HSE06 + SOC gives the In0.5Al0.1875Ga0.3125P/AlAs heterojunction grown on GaAs(001) an electron barrier from the first layer into the second of -0.151 eV, a hole barrier from the first layer into the second of -0.038 eV, a computed first layer's gap of 2.160 eV and a computed second layer's gap of 1.971 eV. GGA-PBEsol gives SrMgLaIn [F-43m, #216] a lowest optical phonon at the zone centre (negative if imaginary) of 90.31 cm⁻¹. r²SCAN gives YTi2Rh4Al [R-3m, #166] a resistivity times mean free path along worst axis of 14.6 ×10⁻¹⁶ Ω m². MACE-MPA-0 (machine-learned potential) gives WCo4Al [F-43m, #216] an energy of formation of -0.07 eV per atom.